Computed values

[r2SCAN meta-GGA] monoclinic Cs2 F8 K1 Sn1 (#10): total spin magnetic moment with spin-orbit coupling = 1.00 μB per formula unit
[DFT (PBEsol)] ceria, (111)-cut slab, thickness ≈ 9 Å: cell length a = 3.817 Å, average nearest-neighbor distance ⟨dNN⟩ = 2.312 Å, separation of the outermost nuclei along the surface normal = 7.701 Å
[r2SCAN+rVV10] monoclinic As8 Br1 In23 Mn1 Se23 (#8): theoretical density = 5.28 g cm⁻³, energy above the convex hull of competing phases = 23 meV per atom, cohesion energy = 3.30 eV/atom
[r2SCAN meta-GGA] hexagonal Al3 Cu1 Ni1 Rh1 Zr3 (#174): spectral reflectance R(λ) at 450 nm = 50 %, spectral reflectance R(λ) at 550 nm = 59 %, spectral reflectance R(λ) at 633 nm = 58 %, spectral reflectance R(λ) at 650 nm = 59 %
[r2SCAN meta-GGA] orthorhombic Ge5 Ni3 Pr2 (#72): Pr 5d projected DOS at the Fermi level (states/eV per Pr atom) = 0.29, Ni 3d projected DOS at the Fermi level (states/eV per Ni atom) = 0.39, Ge 4s projected DOS at the Fermi level (states/eV per Ge atom) = 0.043, Ge 4p projected DOS at the Fermi level (states/eV per Ge atom) = 0.18
[r2SCAN meta-GGA] monoclinic Co1 Nb2 P1 (#11): shortest Co–P bond length = 2.22 Å, shortest Nb–Co bond length = 2.56 Å, shortest Nb–P bond length = 2.59 Å
[PBEsol, with independent particles] hexagonal As1 Mo2 Si1 (#187), gap: HSE06: thickness giving an optical density (OD) of 3 at a wavelength of 193 nm = 38 nm, film refractive index at 193 nm = 2.75, film extinction coefficient at 193 nm = 2.67
[r2SCAN meta-GGA] tetragonal Ga2 Pt2 Sr1 (#139): abs(CQ) for Ga = 5.22 MHz, frequency of the uppermost Ga NQR line = 2.61 MHz
[r2SCAN meta-GGA] rhombohedral ordered TiSb0.5P0.5 (#160): imaginary dielectric function ε2 (interband only) at 0.5 eV = 72, imaginary dielectric function ε2 (interband only) at 0.75 eV = 45, imaginary dielectric function ε2 (interband only) at 1 eV = 34, imaginary dielectric function ε2 (interband only) at 1.25 eV = 29, imaginary dielectric function ε2 (interband only) at 1.5 eV = 25, imaginary dielectric function ε2 (interband only) at 2 eV = 18
[HSE06 hybrid DFT] monoclinic Bi2 Ra2 Zn1 (#15): calculated maximum gap around the Fermi energy = 0.694 eV, calculated ε(lowest unoccupied) − ε(highest occupied) = 0.694 eV
[HSE06 hybrid DFT] trigonal As2 Ca2 Sr1 (#164): formation energy per atom = -1.31 eV/atom
[r2SCAN+rVV10] PdGeSeS2 (C2/m), (20-1) surface, ending in Se over Pd: displacement of surface selenium atoms away from the middle of the slab = -0.02 Å